{"compound": "Mg4AuCu", "space_group": "I422", "method": "PET-MAD-S 1.6 (machine-learned potential)", "unit-cell volume [Å³]": 227.5, "number of formula units Z": 2, "volume per atom [Å³]": 18.96}
{"compound": "CsLiTeBr4Cl2", "space_group": "No. 5", "method": "PBEsol", "volume of the conventional unit cell (Z = 2) [Å³]": 642.2, "volume per atom [Å³]": 35.68}
{"compound": "Ta13C12Sb2", "space_group": "No. 164", "method": "r²SCAN", "conventional cell volume [Å³]": 343.4, "number of atoms in the cell": 27}
{"compound": "Pt4Se3Br2", "space_group": "No. 119", "method": "r²SCAN", "unit cell volume [Å³]": 427.3, "number of formula units Z": 2}
{"compound": "Ag2HgSiTe4", "space_group": "No. 121", "method": "PET-OMAD-S (machine-learned potential)", "volume of the unit cell [Å³]": 492.9, "number of formula units Z": 2}
{"compound": "NaLiZnTe2", "space_group": "No. 156", "method": "PBEsol", "unit-cell volume [Å³]": 128.1, "number of atoms in the cell": 5, "volume per atom [Å³]": 25.61}
{"compound": "Cu6I5Br", "space_group": "No. 156", "method": "r2SCAN+D3", "unit cell volume [Å³]": 304.7, "number of atoms in the cell": 12}
{"compound": "TaW3C2N2", "space_group": "No. 156", "method": "PET-OMAD-S (machine-learned potential)", "conventional cell volume [Å³]": 83.01, "number of atoms in the cell": 8, "volume per atom [Å³]": 10.38}
{"compound": "Ca2PdAuP2", "space_group": "P-6m2", "method": "MS1", "unit cell volume [Å³]": 123.9, "number of formula units Z": 1, "volume per atom [Å³]": 20.64}
{"compound": "Ta4AlC3", "space_group": "No. 194", "method": "rVV10", "volume of the conventional unit cell (Z = 2) [Å³]": 209.1}
{"compound": "Mg2Cr3O8", "space_group": "P63mc", "method": "r2SCAN+U", "unit cell volume (26 atoms) [Å³]": 270.1, "volume per atom [Å³]": 10.39}
{"compound": "Cu2TlIn5P4S4", "space_group": "No. 121", "method": "MACE-MPA-0 (machine-learned potential)", "volume of the unit cell [Å³]": 782.4, "number of formula units Z": 2}
{"compound": "CaSn2Bi2", "space_group": "No. 166", "method": "r²SCAN", "volume of the unit cell (hexagonal axes, Z = 3) [Å³]": 489.7}
{"compound": "rhombohedral perovskite BiAlO3", "method": "r²SCAN", "cell volume V (hexagonal axes) [Å³]": 333.0, "number of formula units Z": 6, "volume per atom [Å³]": 11.10}
{"compound": "SnS (tin monosulfide)", "space_group": "No. 186", "method": "LDA", "conventional cell volume (4 atoms) [Å³]": 98.38, "volume per atom [Å³]": 24.59}
{"compound": "Ta2NbWC4", "space_group": "R3m", "method": "PET-OMAD-S (machine-learned potential)", "unit cell volume (hexagonal axes) [Å³]": 259.1, "number of formula units Z": 3, "volume per atom [Å³]": 10.80}